DFT results

- CsK₂O₄Ta in I-42m, No. 121: HSE06 hybrid DFT theoretical band gap 5.3 eV
- Cu₃Ga₃Se₈Si in P-4, No. 81: r2SCAN meta-GGA theoretical band gap 1.2 eV